Simulation summary

compound & space group & case & theory & remark & result & lab value \\
\hline
CaSi2O5 & P-1 & Ca vacancy, site 2i at 0.32 0.96 0.32 & r2SCAN with HSE06 band edges & - & (-2/-1) charge transition level above the VBM 1.69 eV; (-2/-1) charge transition level below the CBM 5.24 eV & - \\
ferroelectric LiNbO3 & R3c & - & MS2 & - & heat of formation -2.64 eV per atom & formation enthalpy = -1338 kJ/mol \\
Cu2SiTe3 & Cc, No. 9 & V_{Te}, 4a site at x = 0.39, y = 0.42, z = 0.13, growth conditions giving the lowest defect formation energy & r2SCAN+rVV10 with HSE06 band edges & further charges may be stable & formation energy with the Fermi level at midgap 2.04 eV & - \\
Rb4La3CeO8 & R-3m, No. 166 & - & r2SCAN+U & - & computed band gap 1.04 eV & - \\